Calculated properties

HSE06+SOC gives electrons in BaTiGeO5 (space group C2/c) a highest power factor over relaxation time (300 K) of 11 ×10¹⁰ W/(m K² s), a highest power factor over relaxation time (600 K) of 24 ×10¹⁰ W/(m K² s) and a highest power factor over relaxation time (900 K) of 34 ×10¹⁰ W/(m K² s).
r2SCAN meta-GGA predicts that TmMn2 (space group P63/mmc) has a reflectance (450 nm) of 47 %, a reflectance (550 nm) of 48 %, a reflectance (633 nm) of 53 % and a reflectance (650 nm) of 53 %.
r2SCAN meta-GGA gives cobalt triantimonide skutterudite a distance to the next valence band of 0.63 eV.
r2SCAN meta-GGA predicts that BaAl4Sb2O12 (space group I4/m) has a mean Bader basin volume (Ba) of 24.7 Å³, a mean Bader basin volume (Al) of 3.2 Å³, a mean Bader basin volume (Sb) of 8.8 Å³ and a mean Bader basin volume (O) of 13.2 Å³.